First-principles data

CrH2 (Fm-3m); PBE (remark: not the ground state); conventional cell volume: 69.54 Å³; number of atoms in the cell: 12
tetragonal Hf₂TiOs₂Au₂ (I4/mmm, tetragonal); r2SCAN; unit cell volume (Z = 2): 239.7 Å³
monoclinic zirconium trisulphide (P2₁/m, monoclinic); r2SCAN+rVV10; unit cell volume: 167.4 Å³; number of formula units Z: 2; volume per atom: 20.92 Å³
tetragonal V₈Mo (I4/mmm, tetragonal); r2SCAN; cell volume V (Z = 2): 242.9 Å³
orthorhombic SnPb₃Ge₄ (Amm2, orthorhombic); LDA; conventional cell volume: 486.8 Å³; number of formula units Z: 2
Ba5Ca (Amm2); PBEsol; cell volume V (12 atoms): 652.3 Å³
orthorhombic strontium zirconium oxide (Cmcm, orthorhombic); PBEsol; conventional cell volume (40 atoms): 550.2 Å³
orthorhombic K₂TlF₅ (Pnma, orthorhombic); r2SCAN; unit cell volume: 503.7 Å³; number of formula units Z: 4; volume per atom: 15.74 Å³
hexagonal CoPtSi (P6₃/mmc, hexagonal); PBEsol; cell volume V: 73.27 Å³; number of atoms in the cell: 6
cubic Cu₃Ni (Pm3̄m, cubic); PBEsol; unit cell volume: 44.21 Å³; number of formula units Z: 1
rhombohedral Sc₄Zr₃MoN₈ (R3̄m, rhombohedral); r2SCAN; unit-cell volume (hexagonal axes, 48 atoms): 548.6 Å³; volume per atom: 11.43 Å³
rhombohedral CsErS₂ (R3̄m, rhombohedral); MACE-MPA-0 (machine-learned potential); volume of the unit cell (hexagonal axes, 12 atoms): 346.9 Å³; volume per atom: 28.91 Å³
MgYScPt2 (I-4m2); TM; conventional cell volume (Z = 2): 204.8 Å³
hexagonal AuZn₅ (P6̄2m, hexagonal); PET-MAD-S 1.6 (machine-learned potential); volume of the conventional unit cell (Z = 1): 87.52 Å³
orthorhombic Ti₃AlN (Cmcm, orthorhombic); r2SCAN; cell volume: 276.4 Å³; number of formula units Z: 4
MgRhBi (P21/c); r2SCAN+rVV10; volume of the conventional unit cell (12 atoms): 243.2 Å³